DFT results

* Zr3AgO [Cmcm]: DFT-r2SCAN energy above the convex hull 48 meV atom⁻¹, crystal binding energy relative to isolated atoms 5.75 eV per atom, Fermi-level density of states 0.57 per eV per atom, unrenormalised electronic heat capacity coefficient 6.70 mJ/(mol K²), crystal density 7.50 g/cc
* Al3VSc2 [R-3m, no. 166]: DFT-r2SCAN energy above the convex hull 0.0 meV atom⁻¹, crystal binding energy relative to isolated atoms 4.39 eV per atom, Fermi-level density of states 0.52 per eV per atom, unrenormalised electronic heat capacity coefficient 7.38 mJ/(mol K²), crystal density 3.38 g/cc